Calculated properties

Q: What does PET-OMat-S (machine-learned potential) give for YRu₄Al₈ in I4/mmm?
A: The unit-cell volume is 415.5 Å³ and the number of atoms in the cell is 26.

Q: What does DFT (LDA) give for ScRhNi₂ in P4/mmm (remark: doubtful)?
A: The unit-cell volume (Z = 1) is 50.55 Å³.

Task: estimate the DFT (r2SCAN) result for BiMg₂GaO₆ in R3.
Answer: unit-cell volume (hexagonal axes, Z = 3) 327.9 Å³

Task: estimate the MACE-MPA-0 (machine-learned potential) result for Fe₂CoPd in Amm2.
Answer: unit-cell volume 307.5 Å³ and number of atoms in the cell 24

Q: What does DFT-PBEsol give for Nb3Cu2 in I4/mmm?
A: The unit-cell volume (10 atoms) is 153.0 Å³.

Task: estimate the PET-MAD-S 1.6 (machine-learned potential) result for RbAlS2 in C2/c.
Answer: unit-cell volume (Z = 4) 458.1 Å³

Task: estimate the DFT (r2SCAN) result for In2Ga2SbAs3 in Cm.
Answer: unit-cell volume 432.2 Å³ and number of formula units Z 2

Q: What does PET-MAD-S 1.6 (machine-learned potential) give for SrGa2Zn2 in Imm2?
A: The unit-cell volume is 200.5 Å³ and the number of formula units Z is 2.

Task: estimate the DFT-PBE result for Na₂TaNbO₆ in R3.
Answer: unit-cell volume (hexagonal axes) 368.0 Å³, number of formula units Z 3 and volume per atom 12.27 Å³

Task: estimate the PBE+D3(BJ) result for rhombohedral Sb₂Se₃.
Answer: unit-cell volume (hexagonal axes, Z = 3) 393.7 Å³ and volume per atom 26.25 Å³

Q: What does DFT-PBEsol give for Ca₂AgGaSe₄ in I4̄2m?
A: The unit-cell volume (Z = 2) is 465.5 Å³.

Task: estimate the PET-OMAD-S+D3(BJ) (machine-learned potential) result for TaNb₃P₈ in P1.
Answer: unit-cell volume 180.7 Å³, number of formula units Z 1 and volume per atom 15.06 Å³

Q: What does DFT-PBEsol give for RbNaCuP in P21/m?
A: The unit-cell volume is 201.8 Å³, the number of atoms in the cell is 8 and the volume per atom is 25.23 Å³.

Task: estimate the DFT (r2SCAN) result for SrMgMo4O14 in P-1.
Answer: unit-cell volume (40 atoms) 617.6 Å³

Task: estimate the rigid-ion Morse (force field) result for Mg₂ScAl₃O₈ in R3̄m.
Answer: unit-cell volume (hexagonal axes) 424.0 Å³ and number of atoms in the cell 42

Task: estimate the DFT (r2SCAN) result for Zr₃Sn₂C₂ in R3̄m.
Answer: unit-cell volume (hexagonal axes, Z = 3) 371.9 Å³ and volume per atom 17.71 Å³